Simulation summary

At the PBE level, Ba2ZrTiO6 in Fm-3m, cubic (remark: doubtful) shows an ε(0) of 268.4.
At the LDA level, inverse perovskite LiBaH3 shows an ε(0) of 13.1.
According to r²SCAN+rVV10, LiSO3F in C2/m, monoclinic has an ε(0) of 4.0.
According to PBE+D3(BJ)-ATM, rutile TiO2 (under uniaxial strain of -1.6% in the [001] direction) has an ε(0) of 612.4. In the lab, unstrained TiO2 (rutile, P42/mnm) shows a static permittivity of 114 (powder state).